Calculated properties

a cubic SrSe(100)/cubic BeS(100) junction was studied in r2SCAN+rVV10 with HSE06 band edges, where its valence offset (film less substrate) equals 0.98 eV and its conduction offset (film less substrate) equals -0.16 eV.
Within r2SCAN+rVV10 with HSE06 band edges, a ReO3-type ScF₃(100)/cubic CoO(100) junction is found to have a valence offset (film less substrate) of -6.02 eV and a conduction offset (film less substrate) of -0.84 eV.
an orthorhombic ScAlN₂(010) [wurtzite (10-10)]/cubic CaTe(100) junction was studied in r2SCAN+rVV10 with HSE06 band edges, where its valence offset (film less substrate) equals -1.09 eV and its conduction offset (film less substrate) equals 1.09 eV.
P-4m2 Ga2AsP(100) [zincblende (110)] on P-4m2 AlInP2(112) [zincblende (110)], fit 3 was studied in r2SCAN+rVV10 with HSE06 band edges (remark: not checked against measurements), where its valence offset (film less substrate) equals 0.51 eV and its conduction offset (film less substrate) equals 0.09 eV.
a tetragonal AgGaSe₂(103)/tetragonal CuGaTe₂(103) junction was studied in r2SCAN+rVV10 (remark: not checked against measurements), where its valence offset (film less substrate) equals -0.80 eV and its conduction offset (film less substrate) equals -0.60 eV.
Within r2SCAN+rVV10 with HSE06 band edges, I41/amd TiO2(101) on Fm-3m Cs2SnCl6(110) is found to have a valence offset (film less substrate) of 0.0896 eV and a conduction offset (film less substrate) of -0.237 eV.
Within r2SCAN+rVV10 with HSE06 band edges, a cubic MgS(100)/orthorhombic Si₂CN₄(100) junction is found to have a valence offset (film less substrate) of 0.150 eV and a conduction offset (film less substrate) of -1.78 eV.
Within r2SCAN+rVV10 with HSE06 band edges, Pnma La2TiO5(001) on Cmce BaB2Se6(001) is found to have a valence offset (film less substrate) of -0.61 eV and a conduction offset (film less substrate) of 1.90 eV.
Within r2SCAN+rVV10 with HSE06 band edges, P4/nmm LaCuOSe(101) on P63mc AlN(10-10) is found to have a valence offset (film less substrate) of 2.24 eV and a conduction offset (film less substrate) of -0.777 eV.
Pnma LaLuO3(100) on F-43m BAs(110) was studied in r2SCAN+rVV10 with HSE06 band edges, where its valence offset (film less substrate) equals -3.36 eV and its conduction offset (film less substrate) equals 1.44 eV.
a monoclinic Ta₂O₅(100)/rhombohedral Ga₂O₃(011̄2) junction was studied in r2SCAN+rVV10 with HSE06 band edges, where its valence offset (film less substrate) equals 0.273 eV and its conduction offset (film less substrate) equals 0.325 eV.
Within r2SCAN+rVV10 with HSE06 band edges, a rhombohedral YOF(0001)/cubic CeO₂(111) junction is found to have a valence offset (film less substrate) of 0.211 eV and a conduction offset (film less substrate) of 3.39 eV.
P4/nmm NdOCl(001) on R-3m RbYS2(0001) was studied in r2SCAN+rVV10 with HSE06 band edges (remark: 4f levels left out), where its valence offset (film less substrate) equals -5.36 eV and its conduction offset (film less substrate) equals -2.64 eV.
a tetragonal Ga₂Te₅(100)/hexagonal CdS(101̄0) junction was studied in r2SCAN+rVV10 with HSE06 band edges, where its valence offset (film less substrate) equals 0.450 eV and its conduction offset (film less substrate) equals -0.246 eV.
Within r2SCAN+rVV10 with HSE06 band edges, a tetragonal BaWO₄(001)/emplectite BiCuS₂(001) junction is found to have a valence offset (film less substrate) of -2.49 eV and a conduction offset (film less substrate) of 2.52 eV.
I-42d AgInTe2(001) on P4mm BaTiO3(100) was studied in r2SCAN+rVV10 with HSE06 band edges, where its valence offset (film less substrate) equals 0.778 eV and its conduction offset (film less substrate) equals -1.71 eV.